Simulation summary

Calculations on orthorhombic CuGdPbSe₃ in Cmcm, no. 63 with r2SCAN+rVV10 yield an electron mass (along a) of 0.54 m_e, an electron mass (along b) of 0.54 m_e and an electron mass (along c) of 5.5 m_e.

With r2SCAN with HSE06 band edges, we obtain for In vacancy in In3AlP4 in P-43m (in the growth that favours it most) a formation energy with Fermi level at valence band top (charge -3) of 6.91 eV.